compound  symmetry  method  conventional cell volume (hexagonal axes) [Å³]  number of formula units Z
Ag₃Li₃Sn₂  R3m  r2SCAN  427.2  3